Computed values

* La12InSi5 (Immm): r2SCAN magnetization 0.029 T, spin polarization of the density of states at the Fermi level 16 %
* Zn6SSe2Te3 (Pm), neutral zinc vacancy (site 3 of 6), periodic cell with 24 atoms: LDA (remark: doubtful: the moment doesn't fit the electron count, so bands are partly filled on this k-mesh) calculated widest DOS gap near the Fermi level E_F 0.716 eV, calculated energy gap between occupied and unoccupied states 0.000 eV